DFT results

Sr2CoO5B (space group P1) by r2SCAN+U => theoretical density 4.98 g cm⁻³
CsCl-type cesium bromide by vdW-DF3-opt2 => theoretical density 4.61 g cm⁻³; vs observed: density = 4.456 g/cm³ (single crystal, 298 K)